Computed values

Crystal	Symmetry	System	Method	Remark	Result
glassy Hf₀.₉₁Zr₀.₀₉O₀.₈₅₈N₀.₇₆₁	-	-	r²SCAN+rVV10	a learned potential made the glass	density 9.596 g/cm³; E-modulus 164.365 GPa; average cation coordination 5.920; mean bond distance 2.138 Å; formation energy -2.747 eV atom⁻¹
trigonal Ag₃AlGa₂S₆	#159	-	r2SCAN	-	electron effective mass 0.38 m_0
Cs5PaO6	C2/m	-	HSE06	-	calculated VBM–CBM gap 0.53 eV
hexagonal RaTcH₉	#194	-	r2SCAN	-	mean Bader atomic volume of radium 30.4 Å³; mean Bader atomic volume of technetium 12.9 Å³; mean Bader atomic volume of hydrogen 8.7 Å³
rhombohedral RbTbS₂	#166	holes in the valence band	r²SCAN with spin–orbit coupling	-	thermopower S with 1e+18 carriers/cm³ at 300 K 506 μV/K; thermopower S with 1e+19 carriers/cm³ at 300 K 314 μV/K; thermopower S with 1e+20 carriers/cm³ at 300 K 158 μV/K; thermopower S with 1e+21 carriers/cm³ at 300 K 48 μV/K
monoclinic Sr₂PtTiO₆	#14	-	r2SCAN	-	Vzz(Sr) -2.88 ×10²¹ V/m²; ηQ(Sr) 0.45; Sr quadrupolar coupling magnitude 21.3 MHz; highest NQR transition frequency for Sr 3.49 MHz; Vzz(Ti) 0.22 ×10²¹ V/m²; ηQ(Ti) 0.48
hexagonal ScHf₂Al₆	#191	-	r2SCAN	-	imaginary part of the interband dielectric function at 3 eV 23; imaginary part of the interband dielectric function at 5 eV 10
orthorhombic Sb2Se3	Pnma	interstitial Sb, in the growth that favours it most	r²SCAN+rVV10 with HSE06 band edges	-	ΔHf (EF = E_VBM + Eg/2) 1.37 eV